Crystal, Space group, Functional, Result
AlCuO₂, No. 156, MACE-MPA-0 (machine-learned potential), cell volume V (4 atoms) 46.74 Å³
ZrTa5C6, P-3m1, PET-OMAD-S (machine-learned potential), unit cell volume (Z = 1) 134.2 Å³
ZnCu₂I₄, No. 121, r²SCAN+rVV10, unit cell volume 423.9 Å³; number of atoms in the cell 14; volume per atom 30.28 Å³
Nb₁₅SrC₈, No. 8, DFT (r2SCAN), cell volume 698.4 Å³; number of atoms in the cell 48
Ni₂NbTe₂Se, No. 11, r²SCAN+D3(BJ), volume of the unit cell (Z = 2) 255.1 Å³; volume per atom 21.26 Å³
Si3As3N, P63/m, PET-MAD-S 1.6 (machine-learned potential), volume of the unit cell (14 atoms) 287.2 Å³
AuNbTa, No. 129, DFT (r2SCAN), cell volume (6 atoms) 106.3 Å³
NiPdScZn, No. 216, PET-OMat-S (machine-learned potential), cell volume 240.9 Å³; number of atoms in the cell 16; volume per atom 15.06 Å³